First-principles data

compound	symmetry	method	result
Sc3HfCd4	P4/mmm, no. 123	r²SCAN+SOC	cell volume 172.1 Å³; number of formula units Z 1; volume per atom 21.51 Å³
PtS2	P63mc	rVV10	volume of the unit cell 119.0 Å³; number of formula units Z 2
BaLa2Ir	R-3m, no. 166	PBEsol	volume of the conventional unit cell (hexagonal axes, 12 atoms) 461.4 Å³
wurtzite AlN	P63mc	PBE	unit cell volume (Z = 2) 42.52 Å³